Calculated properties

crystal, symmetry, theory, magnetic moment [μB per formula unit]
LaC6, "P6/mmm, No. 191", r2SCAN, 0.00
Pd2Mg5Ca, "Amm2, No. 38", PBEsol, 0.00